K2LiCoH6 (Pnnm) was studied in r2SCAN+rVV10, where its unit cell volume (20 atoms) equals 244.8 Å³.